First-principles data

[r2SCAN + spin-orbit coupling] (C12H14N2)Cl2 (P-1): r2SCAN gap with the coupling = 2.46 eV
[r2SCAN+rVV10 with HSE06 band edges] 1L SnO supported on Y(0001) (remark: this method failed a lab check: a barrier's change between two contacts, against spectra): electron barrier = 1.536 eV, hole barrier = 2.452 eV
[HSE06] Ca3InP3 (Pnma), P-on-In antisite (remark: further charges may be stable): transition level above valence band (+2/0) = 0.71 eV, transition level below conduction band (+2/0) = 0.97 eV, transition level above valence band (0/-1) = 1.24 eV, transition level below conduction band (0/-1) = 0.43 eV, transition level above valence band (-1/-2) = 1.25 eV, transition level below conduction band (-1/-2) = 0.43 eV
[r²SCAN] Ti2TaB (Cmcm): states at the Fermi level per eV per atom of its element (Ti 3d) = 1.12, states at the Fermi level per eV per atom of its element (Ta 5d) = 0.68, states at the Fermi level per eV per atom of its element (B 2p) = 0.14
[r2SCAN+rVV10] Y2BiAs (R-3m) (remark: metallic, and in good metals electrons carry most of the heat): bulk over shear modulus = 1.58, longitudinal sound speed = 4.34 km/s, transverse sound speed = 2.54 km/s, mean sound speed = 2.82 km/s, Debye temperature = 278 K, minimum lattice thermal conductivity = 0.57 W/(m K)
[r2SCAN+rVV10 shifted to the HSE06 gap] Ba4TeS3 (Cmmm): calculated onset above band gap = 0.29 eV, onset of direct absorption at 10 per μm = 3.16 eV, direct absorption at 589 nm = 0.00 per μm, efficiency of an ideal solar cell 0.5 μm thick by direct absorption = 7.5 %
[HSE06] Ba3Sn2S7 (P2_1/c): electronic permittivity = 4.72, refractive index = 2.17, birefringence = 0.034, reflectance below the gap = 0.137, electronic polarisability = 45.6 Å³ per formula unit
[PBEsol] LaCo2GeP (I4mm): electron phonon coupling lambda (carriers by spin, minority) = 0.27, transport electron phonon coupling (carriers by spin, minority) = 0.27